Calculated properties

1. CsCoS$_{2}$ [Cmcm]: r2SCAN meta-GGA net magnetic moment 0.00 μB/formula unit
2. Hägg carbide (Fe$_{5}$C$_{2}$): HSE06 hybrid DFT net magnetic moment 11.95 μB/formula unit
3. beta-VTeO$_{4}$ [P2$_{1}$/c]: r²SCAN+U (remark: the magnetic order is undecided) net magnetic moment 1.00 μB/formula unit
4. ThGeO$_{4}$ [I4$_{1}$/amd]: HSEsol net magnetic moment 0.00 μB/formula unit
5. Sc$_{8}$ZnIn$_{23}$ [P4/mmm]: r2SCAN meta-GGA net magnetic moment 0.00 μB/formula unit
6. Mg$_{2}$Ni$_{3}$Bi [P$\bar{3}$m1]: r2SCAN meta-GGA net magnetic moment 0.00 μB/formula unit
7. HfTi$_{2}$Mo [Immm]: r2SCAN meta-GGA net magnetic moment 0.00 μB/formula unit
8. CuPbF$_{6}$ [R$\bar{3}$]: DFT (PBEsol) (remark: another spin order may be lower) net magnetic moment 1.00 μB/formula unit